DFT results

- SrPd₃H [Pm-3m]: r²SCAN cell volume (Z = 1) 75.70 Å³
- YP [P6₃/mmc]: GGA-PBE cell volume 111.9 Å³, number of atoms in the cell 4, volume per atom 27.98 Å³
- HgMoNiIr [I4/mmm]: PET-OMat-S (machine-learned potential) cell volume (Z = 4) 247.5 Å³, volume per atom 15.47 Å³
- SrZnC₂O₆ [R-3]: PBEsol+D3 cell volume (hexagonal axes, Z = 3) 340.7 Å³, volume per atom 11.36 Å³
- Li₂PdAu [P4/mmm]: r²SCAN cell volume (Z = 1) 56.44 Å³
- VN₂O₇ [P2₁/c]: r2SCAN+U+rVV10 cell volume 518.0 Å³, number of formula units Z 4, volume per atom 12.95 Å³
- PtCo₃GeSi₃ [R3]: GGA-PBE cell volume (hexagonal axes, 24 atoms) 292.8 Å³
- erlichmanite (OsS₂): revPBE+D3 cell volume 174.7 Å³, number of formula units Z 4
- CsNpSe₃ [Pm-3m]: r2SCAN+rVV10 cell volume (Z = 1) 164.3 Å³
- CuSbAsTe [R-3m]: r2SCAN+rVV10 cell volume (hexagonal axes, 24 atoms) 621.6 Å³, volume per atom 25.90 Å³
- Rh₂GaP [P2₁/c]: r²SCAN cell volume 231.4 Å³, number of atoms in the cell 16
- AlB₅P₆ [Cm]: SevenNet-l3i5 (machine-learned potential) cell volume (24 atoms) 304.1 Å³